Calculated properties

compound; space group; functional; result
ZnSnO3; Ibam; PBE; "cell volume 713.5 Å³; number of atoms in the cell 40"
Zr₂TiO₆; P3̄m1; r2SCAN; cell volume (Z = 1) 93.60 Å³